Simulation summary

Crystal & Space group & Functional & Result \\
\hline
CuAl2-type FeGe$_2$ & - & BLYP & cell volume V (Z = 4) 186.5 Å³ \\
tetragonal Mg1 Se1 Te2 Zn2 & I$\bar{4}$m2, No. 119 & DFT (r2SCAN) & unit-cell volume (Z = 2) 337.5 Å³; volume per atom 28.12 Å³ \\
trigonal I1 La1 Pt1 & P$\bar{3}$m1, No. 164 & r2SCAN+rVV10 & cell volume V (Z = 2) 194.3 Å³; volume per atom 32.38 Å³ \\
monoclinic Cd1 Cu1 O6 Zn4 & Cm, No. 8 & DFT (PBE) & conventional cell volume (24 atoms) 310.6 Å³ \\
spinel Co$_3$S$_4$ & - & r2SCAN-L & unit cell volume 847.8 Å³; number of atoms in the cell 56 \\
AgZnIn & P3m1 & DFT (r2SCAN) & conventional cell volume (3 atoms) 57.09 Å³ \\
trigonal C2 Nb2 Ta1 W1 & P3m1, No. 156 & PET-OMAD-S (machine-learned potential) & conventional cell volume (6 atoms) 80.15 Å³ \\
trigonal C1 N1 Nb2 Zr2 & P3m1, No. 156 & DFT (r2SCAN) & unit cell volume 91.20 Å³; number of atoms in the cell 6 \\